Simulation summary

Crystal; Symmetry; Method; Valence-band separation E_v1 − E_v2 [eV]
PrNHCl; P63mc; DFT (r2SCAN); 0.00
BiSbSe3; Pnma; r2SCAN+rVV10; 0.00
MgAg2GeS4; Pmn21; DFT (r2SCAN); 0.02
RbThSe2F; P21/m; r2SCAN+rVV10; 0.01
PtPd3S4; P42/m; DFT (r2SCAN); 0.16
C16H18O4; P21/c; r2SCAN+rVV10; 0.00
Cs4P2Se6·4H2O; Pnnm; DFT (r2SCAN); 0.00
Zn4Y8Ba5O21; I4/m; DFT (r2SCAN); 0.01
SeIBr; Cm; r2SCAN+rVV10; 0.56
SnKBrF2; P21/m; r2SCAN+rVV10; 0.30
PaK5O5; C2/m; DFT (r2SCAN); 0.01
SrMg2P2O8; P-3; DFT (r2SCAN); 0.00